formula  space group  theory  result
tetragonal InLiO  P4/mmm  r2SCAN meta-GGA  unit cell volume 40.17 Å³; number of formula units Z 1; volume per atom 13.39 Å³
LiAg3  Pm-3m  DFT (PBEsol)  volume of the unit cell (Z = 1) 63.86 Å³
stannite-type CZGeS  -  DFT-LDA  volume of the unit cell (16 atoms) 283.5 Å³; volume per atom 17.72 Å³
rhombohedral Br6PbTi  R3  PBE+D3(BJ)  unit cell volume (hexagonal axes) 762.3 Å³; number of atoms in the cell 24
Mo2CoGe  F-43m  DFT-LDA  cell volume 215.7 Å³; number of atoms in the cell 16; volume per atom 13.48 Å³
NiAs-type PtSn  P63/mmc  r²SCAN+D3  unit cell volume (4 atoms) 80.04 Å³
hexagonal Mo3Ni2O8  P63mc  HSE06 hybrid DFT  unit-cell volume (Z = 2) 281.3 Å³
BaCa2PSb  P4mm  r²SCAN-L  unit cell volume (Z = 1) 188.7 Å³; volume per atom 37.73 Å³
cubic Co2GeMn  Fm-3m  DFT (PBE)  volume of the unit cell 188.3 Å³; number of atoms in the cell 16; volume per atom 11.77 Å³
tetragonal AlHf4P  I422  MACE-MPA-0 (machine-learned potential)  unit cell volume 227.6 Å³; number of formula units Z 2
orthorhombic AgInMg2Se4  Pmn21  r²SCAN+rVV10  unit cell volume (16 atoms) 429.4 Å³
Sc4Al3InO12  P-1  DFT (PBEsol)  volume of the conventional unit cell 198.6 Å³; number of formula units Z 1
KAmBr3  Cmcm  r²SCAN+rVV10  unit cell volume 673.0 Å³; number of formula units Z 4
monoclinic AlAsGaSb  Cm  DFT (PBEsol)  volume of the conventional unit cell 205.7 Å³; number of formula units Z 2; volume per atom 25.71 Å³
hexagonal CaSnZn  P63/mmc  r2SCAN meta-GGA  conventional cell volume 150.5 Å³; number of formula units Z 2
trigonal PdSeTe  P3m1  optB88-vdW  unit cell volume (3 atoms) 70.60 Å³
monoclinic CoF6Hf  P21/c  r²SCAN+U  cell volume (16 atoms) 242.4 Å³
trigonal HfRu3Zr2  P-3m1  DFT (PBEsol)  cell volume V (12 atoms) 201.0 Å³
monoclinic Hg4SSe2Te  Cm  DFT (PBEsol)  unit cell volume 468.4 Å³; number of atoms in the cell 16
CdBiSb  P1  r²SCAN+rVV10  cell volume (6 atoms) 174.0 Å³; volume per atom 29.00 Å³
rhombohedral AsGa6P5  R3  GFN1-xTB (tight binding)  unit cell volume (hexagonal axes, 36 atoms) 817.6 Å³
tetragonal Ga10PdY2  I4/mmm  r2SCAN meta-GGA  unit cell volume (Z = 2) 488.3 Å³
tetragonal ordered Ga0.75Al0.25Sb  P-4m2  N12  unit cell volume (8 atoms) 228.8 Å³
cubic CoFeGaTa  F-43m  MACE-MPA-0 (machine-learned potential)  conventional cell volume 208.5 Å³; number of atoms in the cell 16; volume per atom 13.03 Å³